DFT results

a-La18.18Si18.18O63.64, cerium substitutional on lanthanum, averaged over sites
functional: HSE06
remark: this method failed its lab check; a learned potential made the glass; only 1 of 6 sites gave a value
effective U for charge state 0: 4.17 eV